Computed values

Mo₃ScZnO₈ (space group Cc, no. 9) by r2SCAN+U => isochoric specific heat capacity (298 K) 0.470 kJ/(kg K)
rock-salt EuSe by r2SCAN+rVV10 => normalized volume derivative of the magnetic moment, (V/M)(dM/dV) 0.01, bulk modulus under hydrostatic loading 49.0 GPa [measured: bulk modulus 53 GPa (cubic)]
SnCuYTe₃ (space group Cmcm, no. 63) by r2SCAN+rVV10 shifted to the HSE06 gap => calculated E_onset − E_g 0.72 eV, lowest photon energy with direct absorption coefficient α_dir ≥ 10 μm⁻¹ 2.08 eV, linear absorption coefficient (direct transitions, 589 nm) 12 per μm, limiting efficiency of a 0.5-micrometre-thick solar cell based on the direct absorption spectrum 14.3 %
amorphous W64Ta24Cu12 by DFT (r2SCAN) (remark: a learned potential made the glass) => harmonic phonon specific heat at 100 K 0.106 kJ/(kg K), harmonic phonon specific heat at 150 K 0.126 kJ/(kg K), harmonic phonon specific heat at 200 K 0.135 kJ/(kg K), harmonic phonon specific heat at 250 K 0.139 kJ/(kg K), harmonic phonon specific heat at 300 K 0.142 kJ/(kg K), harmonic phonon specific heat at 400 K 0.144 kJ/(kg K)
CsLaS₂O₈ (space group P3̄, no. 147) by hybrid DFT (HSE06) => calculated electronic band gap 7.28 eV
Zn₄SSe₃ (space group P3m1, no. 156), under biaxial strain of -1.5% in the (0001) plane, other dimensions fixed by DFT (r2SCAN) => ε(0) 8.8
orthorhombic LaP₅O₁₄ by DFT (r2SCAN) => electric field gradient V_zz at La 10.3 ×10²¹ V/m², La quadrupolar asymmetry parameter η_Q 0.82, absolute value of the nuclear quadrupole coupling constant of lanthanum 51.2 MHz, max. NQR freq. (La) 10.2 MHz
NiHfTeO6 (space group P-31c) by r2SCAN+U => energy above the convex hull 129 meV/atom, mass density 7.30 g cm⁻³, SOC-corrected formation energy -1.975 eV atom⁻¹
inverse spinel Ga₂CuO₄ (space group P4₁22, no. 91) by DFT (r2SCAN) => energy above the convex hull 41 meV/atom, cohesion energy 4.66 eV atom⁻¹, mass density 6.19 g cm⁻³ [measured: Ga2CuO4 (spinel, Fd-3m): density 6.17 g/cm³ (X-ray density)]
Zn₃BeTe₄ (space group P4̄m2, no. 115) by DFT-LDA => mean atomic volume 25.7 A^3/atom
Ca₄LuO₁₀B₃ (space group Cm, no. 8) by DFT (r2SCAN) => dominant Raman mode frequency 942 cm^-1, percent area of the most intense Raman band 16, scattering efficiency of the most intense Raman band 11 ×10⁻⁹ per cm per sr, total Raman scattering efficiency S 74 ×10⁻⁹ per cm per sr, Tr(ε_∞)/3 3.04
CaPbC2O6 (space group R-3) by DFT (r2SCAN) => strong optical absorption onset E_onset at 10 μm⁻¹ 4.813 eV, R(589 nm) 9.092 %, refractive index n (λ = 589 nm) 1.863, extinction coefficient κ (λ = 589 nm) 0.000, refractive index n (λ = 193 nm) 2.223, extinction coefficient κ (λ = 193 nm) 0.832